Simulation summary

HSE06+D3 gives monoclinic Pt2HfS2Se4 in Cm, monoclinic a mean bond length between the Hf site and its 6 nearest neighbours of 2.593 Å.